Ti2TaNi9 (space group P4/mmm)
functional: r2SCAN
E above hull: 69 meV per atom
E_coh per atom: 5.29 eV atom⁻¹
DOS at EF: 0.84 per eV per atom
γ_bare: 23.9 mJ/(mol K²)
density: 9.56 g/cm^3
energy of formation including the spin-orbit interaction: -0.358 eV atom⁻¹

BaPt2SnBi (space group No. 11)
functional: r2SCAN+rVV10
E above hull: 0.0 meV per atom
E_coh per atom: 4.89 eV atom⁻¹
DOS at EF: 0.44 per eV per atom
γ_bare: 5.15 mJ/(mol K²)
density: 11.41 g/cm^3
energy of formation including the spin-orbit interaction: -0.743 eV atom⁻¹